Simulation summary

- Y6GaTe3Se2 [C2/m]: r2SCAN+rVV10 (remark: metallic, and in good metals electrons carry most of the heat) bulk-to-shear modulus ratio 1.66, longitudinal sound velocity 4.60 km/s, sound velocity v_T (shear mode) 2.66 km/s, average elastic wave velocity v_m 2.95 km/s, Debye temperature 294 K, minimum lattice thermal conductivity 0.62 W/m-K
- Mg2Al2Se4S [P-3m1]: r2SCAN+rVV10 bulk-to-shear modulus ratio 1.81, longitudinal sound velocity 4.38 km/s, sound velocity v_T (shear mode) 2.47 km/s, average elastic wave velocity v_m 2.75 km/s, Debye temperature 290 K, minimum lattice thermal conductivity 0.65 W/m-K